First-principles data

formula  symmetry  method  result
RbLi2F3  I4/mmm  PET-MAD-S 1.6 (machine-learned potential)  unit cell volume 145.7 Å³; number of formula units Z 2
rutile-type PdF2  P42/mnm  DFT (PBEsol)  unit cell volume 80.16 Å³; number of formula units Z 2
NaZnVO4  Cmcm, No. 63  DFT (PBEsol)  unit cell volume (28 atoms) 332.8 Å³
NiCu  Cmmm, No. 65  EAM (force field)  unit cell volume 46.21 Å³; number of atoms in the cell 4
LiZr4In  Cmmm, No. 65  HSE06 hybrid DFT  unit cell volume (Z = 2) 268.0 Å³; volume per atom 22.34 Å³
RbCaIrH6  P63mc  r2SCAN meta-GGA  unit cell volume 250.2 Å³; number of formula units Z 2
ScInTe2  R-3m, No. 166  r²SCAN+rVV10  unit cell volume (hexagonal axes, 12 atoms) 360.8 Å³
ScBiAl2O6  R32  DFT (PBEsol)  unit cell volume (hexagonal axes, Z = 3) 303.8 Å³
ZrTaAg  P4/nmm, No. 129  HISS+SOC  unit cell volume (Z = 2) 115.8 Å³
Hg4SSeTe2  Amm2, No. 38  Stillinger-Weber (force field)  unit cell volume 479.2 Å³; number of formula units Z 2
V3Sn  Cmcm  r2SCAN meta-GGA  unit cell volume (16 atoms) 250.6 Å³
NbMo2Si6  C222, No. 21  SevenNet-0 (machine-learned potential)  unit cell volume (18 atoms) 251.7 Å³; volume per atom 13.98 Å³
Tl3MnF5  P63/mcm, No. 193  r²SCAN+U  unit cell volume 321.3 Å³; number of atoms in the cell 18; volume per atom 17.85 Å³
magnetoplumbite-type lead hexaaluminate  -  r2SCAN meta-GGA  unit cell volume (64 atoms) 592.0 Å³
PdCoPt4  Pmmm, No. 47  SevenNet-l3i5 (machine-learned potential)  unit cell volume 89.60 Å³; number of atoms in the cell 6
SbNbSe4  P-6m2  DFT-LDA  unit cell volume (6 atoms) 134.5 Å³